Computed values

We ran WC on Mn3SnC in Pm-3m (remark: other calculations of this phase find no net moment) and found that its total magnetic moment is 2.97 μB/formula unit.

When Rb3O in P6_3/mcm is calculated with r2SCAN+rVV10, the total magnetic moment is 0.00 μB/formula unit.

When Mn4Co8GeSi3 in R-3m is calculated with r²SCAN, the total magnetic moment is 20.0 μB/formula unit.

We ran r²SCAN on TiV4Al5 in P4/mmm and found that its total magnetic moment is 0.00 μB/formula unit.